| Compound | Symmetry | Case | Functional | Remark | Result |
|---|---|---|---|---|---|
| SrAgAs | I41md | - | r2SCAN+rVV10 | - | interband threshold energy E$_{ib}$ 0.46 eV; α$_{s}$ (opaque sample) 61 %; luminous transmittance T$_{lum}$ for a 10 nm thin film 26 %; hyperbolic window width 0.00 eV; mean ε2 over 800–2500 nm (interband only, no Drude term) 2.7 |
| Sr$_{2}$ScNi$_{3}$As$_{4}$ | P$\bar{4}$m2 | - | r²SCAN | - | R(450 nm) 36 %; R(550 nm) 35 %; R(633 nm) 39 %; R(650 nm) 40 % |
| SrCaSb | I4/mmm | at 300 K | r2SCAN+rVV10 | - | cutoff frequency for 50% of the phonon heat transport 62 1/cm; cutoff frequency for 90% of the phonon heat transport 161 1/cm |
| CoSbO$_{2}$I | P2$_{1}$/m | - | HSE06 | - | calculated energy band gap 2.74 eV |
| LaNbVO$_{6}$ | C2 | - | r2SCAN+U | - | magnetic moment per atom 0.11 μB/atom |
| KAgMgBr$_{4}$ | P2$_{1}$/m | - | r2SCAN+rVV10 | - | m$_{h}$* (∥ b) 2.2 m_0; hole mass 6° off [10$\bar{1}$] 14 m_0; hole mass 21° off [101] 22 m_0 |
| SrBi$_{4}$Si$_{3}$O$_{13}$ | P6$_{3}$ | - | HSE06 | - | electronic dielectric constant 4.07; refr. index 2.02; Δn 0.058; electronic zero-frequency reflectivity R(0) 0.114; optical polarizability 35.3 Å³ per formula unit |
| Ta$_{3}$Zn$_{4}$ | I4/mmm | - | r²SCAN | - | wavelength of the dip in R(λ) 410 nm; reflectance at the dip minimum 46 % |
| CaAcReO$_{6}$ | P312 | - | r2SCAN shifted to the HSE06 gap | - | threshold energy for direct absorption of 1 per micrometer 3.64 eV; calculated absorption threshold measured from the band-gap energy 0.25 eV; threshold energy for direct absorption of 10 per micrometer 3.89 eV; direct optical absorption coefficient α at λ = 589 nm 0.00 per μm; ideal solar cell efficiency for a 0.5 μm thick absorber with direct absorption only 0.8 % |
| PtCu$_{3}$Al$_{4}$ | P4/mmm | - | MACE-MPA-0 (machine-learned potential) | without LO-TO splitting | highest phonon wavenumber at q = 0 (without LO–TO splitting) 355 1/cm |
| K$_{3}$Ce$_{2}$ErS$_{6}$ | C2/m | - | r2SCAN+rVV10 | 4f levels left out | energy above the hull (EAH) 7 meV per atom; theoretical density 3.89 g/cm³; net magnetisation (Er-4f moments not included) 2 μB per formula unit |
| Zr$_{2}$N$_{2}$Te | P6$_{3}$/mmc | - | r²SCAN | - | Fermi-level DOS including spin-orbit effects 0.09 per eV per atom |
| Ag2GeS2Se2Zn | Fmm2, #42 | - | mBJ | - | calculated smallest valence-to-conduction band gap at the same k-point 1.085 eV |
| In2Se3 | Imm2 | - | HSE06 + SOC | - | conductivity-to-relaxation-time ratio (undoped, a direction, 600 K) 0.00012 ×10¹⁸ per Ω m s; conductivity-to-relaxation-time ratio (undoped, a direction, 900 K) 0.0082 ×10¹⁸ per Ω m s; undoped conductivity σ along lattice vector b divided by scattering time τ at 600 K 7.2e-05 ×10¹⁸ per Ω m s; undoped conductivity σ along lattice vector b divided by scattering time τ at 900 K 0.0048 ×10¹⁸ per Ω m s; conductivity-to-relaxation-time ratio (undoped, c direction, 600 K) 8.7e-05 ×10¹⁸ per Ω m s; conductivity-to-relaxation-time ratio (undoped, c direction, 900 K) 0.0058 ×10¹⁸ per Ω m s |
| CrFe$_{11}$Si$_{4}$ | P4mm | - | r²SCAN | - | theoretical density 7.22 g/cm³; cohesive energy per atom 4.74 eV per atom; DOS at E$_{F}$ 0.577 per eV per atom |
| Ga$_{2}$Se$_{5}$ | C2/m | - | r2SCAN+rVV10 | - | elastic constant C$_{44}$ 25.4 GPa; elastic constant C$_{55}$ 11.8 GPa; elastic constant C$_{66}$ 9.4 GPa; elastic constant C$_{15}$ 1.2 GPa; elastic constant C$_{25}$ -3.2 GPa; elastic constant C$_{35}$ 5.2 GPa |
| Fr$_{2}$PbF$_{6}$ | P$\bar{3}$m1 | - | r2SCAN shifted to the HSE06 gap | - | threshold energy for direct absorption of 1 per micrometer 5.71 eV; calculated absorption threshold measured from the band-gap energy 0.12 eV; threshold energy for direct absorption of 10 per micrometer 5.96 eV; direct optical absorption coefficient α at λ = 589 nm 0.00 per μm; ideal solar cell efficiency for a 0.5 μm thick absorber with direct absorption only 0.0 % |
| Ru$_{7}$IrO$_{16}$ | Immm | - | r²SCAN | - | elastic constant C$_{44}$ 125 GPa; elastic constant C$_{55}$ 122 GPa; elastic constant C$_{66}$ 30.7 GPa |
| Hf$_{3}$N | Cmmm | - | r²SCAN | - | theoretical density 13.18 g/cm³; cohesive energy per atom 6.99 eV per atom; DOS at E$_{F}$ 0.422 per eV per atom |
| Y$_{6}$CTe$_{3}$Se$_{2}$ | C2/m | - | r2SCAN+rVV10 | - | unscreened intraband plasma energy 3.21 eV; minimum Drude plasma frequency over polarization directions 2.42 eV; position of the lowest plasmon resonance 16.17 eV; α$_{s}$ (opaque sample) 62 %; luminous transmittance T$_{lum}$ for a 10 nm thin film 59 %; hyperbolic window width 0.10 eV |
| SmCuSi | P6$_{3}$/mmc | - | r²SCAN | - | compression modulus 98 GPa |
| Ga4GeSb2Se | I-42m | - | r2SCAN+rVV10 | - | band gap pressure coefficient 70.0 meV/GPa; calculated band-gap deformation potential dE_g/d ln V -4.04 eV; calculated direct band gap deformation potential ∂E$_{g}$,dir/∂ln V -4.04 eV; bulk modulus −V(∂P/∂V) 57.7 GPa |
| Sr2RhAg | Amm2 | - | r²SCAN | - | lightness in the CIE L*a*b* color space 77; a* value -1; b* (CIELAB color) 5; CIELAB chroma C* 5 |
| ordered Rb$_{0.75}$Na$_{0.25}$Pb | Cmcm | - | r2SCAN shifted to the HSE06 gap | - | refractive index n (λ → ∞) 3.82; electronic dielectric constant 14.6; refractive index n (λ = 589 nm) 3.75; optical anisotropy Δn in the long-wavelength limit 1.013; birefringence at 589 nm 1.610; threshold energy for direct absorption of 1 per micrometer 0.86 eV |